DFT results

tetragonal MgTiNi2Sb2 (I-42d, #122) by r2SCAN meta-GGA => average on-site force constant of Mg 92 N/m, average on-site force constant of Ti 154 N/m, average on-site force constant of Ni 147 N/m, average on-site force constant of Sb 178 N/m